DFT results

* Ag2BaSiS4 (space group I222): DFT (r2SCAN) strongest Raman line 392 cm-1, strongest Raman line percent of area 32, strongest Raman line efficiency 600 ×10⁻⁹ per cm per sr, total Raman efficiency 1900 ×10⁻⁹ per cm per sr, mean electronic permittivity 5.62
* AlInN2 (space group I-42d): DFT (r2SCAN) strongest Raman line 599 cm-1, strongest Raman line percent of area 57, strongest Raman line efficiency 350 ×10⁻⁹ per cm per sr, total Raman efficiency 600 ×10⁻⁹ per cm per sr, mean electronic permittivity 5.60
* CuAg2PS4 (space group I-4): DFT (r2SCAN) strongest Raman line 388 cm-1, strongest Raman line percent of area 47, strongest Raman line efficiency 7800 ×10⁻⁹ per cm per sr, total Raman efficiency 16000 ×10⁻⁹ per cm per sr, mean electronic permittivity 7.34
* B2S3 (space group P2_1/c): r2SCAN+rVV10 and r2SCAN strongest Raman line 72 cm-1, strongest Raman line percent of area 19, strongest Raman line efficiency 300 ×10⁻⁹ per cm per sr, total Raman efficiency 1600 ×10⁻⁹ per cm per sr, mean electronic permittivity 4.45
* AlYCO (space group P6_3mc): DFT (r2SCAN) strongest Raman line 312 cm-1, strongest Raman line percent of area 50, strongest Raman line efficiency 390 ×10⁻⁹ per cm per sr, total Raman efficiency 780 ×10⁻⁹ per cm per sr, mean electronic permittivity 6.73
* AgTbTe2 (space group P-42_1m): r2SCAN+rVV10 and r2SCAN strongest Raman line 130 cm-1, strongest Raman line percent of area 47, strongest Raman line efficiency 3100 ×10⁻⁹ per cm per sr, total Raman efficiency 6500 ×10⁻⁹ per cm per sr, mean electronic permittivity 9.96
* half-Heusler SnRhNb: DFT (r2SCAN) strongest Raman line 187 cm-1, strongest Raman line percent of area 83, strongest Raman line efficiency 18000 ×10⁻⁹ per cm per sr, total Raman efficiency 22000 ×10⁻⁹ per cm per sr, mean electronic permittivity 21.77
* SO3 (space group P2_1/c): r2SCAN+rVV10 and r2SCAN strongest Raman line 643 cm-1, strongest Raman line percent of area 24, strongest Raman line efficiency 85 ×10⁻⁹ per cm per sr, total Raman efficiency 360 ×10⁻⁹ per cm per sr, mean electronic permittivity 2.47
* AlInZnTe3Se (space group P1): r2SCAN+rVV10 and r2SCAN strongest Raman line 112 cm-1, strongest Raman line percent of area 46, strongest Raman line efficiency 8200 ×10⁻⁹ per cm per sr, total Raman efficiency 18000 ×10⁻⁹ per cm per sr, mean electronic permittivity 7.76
* ZrSe3 (space group P2_1/m): r2SCAN+rVV10 and r2SCAN strongest Raman line 302 cm-1, strongest Raman line percent of area 47, strongest Raman line efficiency 40000 ×10⁻⁹ per cm per sr, total Raman efficiency 85000 ×10⁻⁹ per cm per sr, mean electronic permittivity 9.30
* B4C (space group Cm): DFT (r2SCAN) strongest Raman line 1035 cm-1, strongest Raman line percent of area 25, strongest Raman line efficiency 570 ×10⁻⁹ per cm per sr, total Raman efficiency 2300 ×10⁻⁹ per cm per sr, mean electronic permittivity 6.77
* half-Heusler SnIrNb: DFT (r2SCAN) strongest Raman line 189 cm-1, strongest Raman line percent of area 70, strongest Raman line efficiency 9500 ×10⁻⁹ per cm per sr, total Raman efficiency 13000 ×10⁻⁹ per cm per sr, mean electronic permittivity 19.63